crystal & space group & theory & conventional cell volume (Z = 2) [Å³] \\
\hline
tetragonal Sc₂MgZn₂ & P4/mbm & r²SCAN & 196.2 \\